First-principles data

Crystal & Symmetry & Method & Remark & Result \\
\hline
NbRaF$_6$ & R$\bar{3}$m & r2SCAN & the magnetic order is undecided & maximum magnetic moment on an individual atom 0.48 μB; μ$_{0M}$ 0.09 T; E(lowest non-FM order) − E(FM) 0.0 meV per magnetic atom \\
Al$_8$Fe$_4$Hf & I4/mmm & r2SCAN & - & maximum magnetic moment on an individual atom 1.85 μB; μ$_{0M}$ 0.40 T; absolute value of the spin polarization at E$_F$ 12 %; E(lowest non-FM order) − E(FM) 8 meV per magnetic atom \\
CoBr$_2$·2H$_2$O & C2/m & r²SCAN+U+rVV10 & - & maximum magnetic moment on an individual atom 2.56 μB; μ$_{0M}$ 0.00 T; E(lowest non-FM order) − E(FM) -2 meV per magnetic atom \\
K2FeN2 & I4/mmm & r2SCAN & - & maximum magnetic moment on an individual atom 1.49 μB; μ$_{0M}$ 0.00 T; E(lowest non-FM order) − E(FM) -195 meV per magnetic atom \\
TlMnO3 & Pnma & r²SCAN+U & - & maximum magnetic moment on an individual atom 3.51 μB; μ$_{0M}$ 0.81 T; absolute value of the spin polarization at E$_F$ 83 %; E(lowest non-FM order) − E(FM) 25.3 meV per magnetic atom \\
CoTlCl$_3$ & R$\bar{3}$c & r²SCAN+U & - & maximum magnetic moment on an individual atom 2.65 μB; μ$_{0M}$ 0.00 T; E(lowest non-FM order) − E(FM) -75 meV per magnetic atom \\
CoLiCl$_3$ & R3c & r2SCAN & - & maximum magnetic moment on an individual atom 2.57 μB; μ$_{0M}$ 0.00 T; E(lowest non-FM order) − E(FM) -43 meV per magnetic atom \\
Tc$_2$V$_3$F$_{15}$ & P1 & r²SCAN+U & - & maximum magnetic moment on an individual atom 2.10 μB; μ$_{0M}$ 0.09 T; E(lowest non-FM order) − E(FM) -74.7 meV per magnetic atom \\